Sr4SbAsO (space group I4mm) was studied in the RPA on formation and cohesion (on r²SCAN's orbitals), where its formation energy E_f at the RPA level equals -1.82 eV/atom and its RPA atomization energy per atom equals 3.84 eV/atom. CaSb2F8 (space group C2) was studied in the RPA on formation and cohesion (on r²SCAN's orbitals), where its formation energy E_f at the RPA level equals -2.80 eV/atom and its RPA atomization energy per atom equals 3.96 eV/atom. Within the RPA on formation and cohesion (on r²SCAN's orbitals), HfScSi2 (space group Amm2) is found to have a formation energy E_f at the RPA level of -0.75 eV/atom and a RPA atomization energy per atom of 5.55 eV/atom. Within the RPA on formation and cohesion (on r²SCAN's orbitals), MgNi2Sb (space group Fm-3m) is found to have a formation energy E_f at the RPA level of -0.26 eV/atom and a RPA atomization energy per atom of 3.41 eV/atom. Ba2HCl2F (space group P4/nmm) was studied in the RPA on formation and cohesion (on r²SCAN's orbitals), where its formation energy E_f at the RPA level equals -2.73 eV/atom and its RPA atomization energy per atom equals 4.22 eV/atom. MnAl2O4 spinel (space group Fd-3m) was studied in the RPA on formation and cohesion (on r²SCAN's orbitals) (remark: from α-Mn and O2 molecules), where its formation energy E_f at the RPA level equals -3.029 eV/atom. When it is measured, the formation enthalpy is -2100.4 kJ/mol (cubic, 298 K). PtV5 (space group C2/m) was studied in the RPA on formation and cohesion (on r²SCAN's orbitals), where its formation energy E_f at the RPA level equals -0.31 eV/atom.